Calculated properties

Ca3Mn2Ge3O12 (space group I41/a) / PBEsol+DMFT at 600 K / magnetic ions' share of the states at the poorer edge of the gap by DMFT, taken as 0 if there is no gap or a wide band sets it 61 % / mean lasting moment of the Mn atoms by DMFT 3.91 μB
Co6Pd3C (space group Fmmm), double counting: fixed, bands: r2scan, kelvin: 600 / r2SCAN+DMFT at 600 K with a fixed double counting / magnetic ions' share of the states at the poorer edge of the gap by DMFT, taken as 0 if there is no gap or a wide band sets it 0.00 %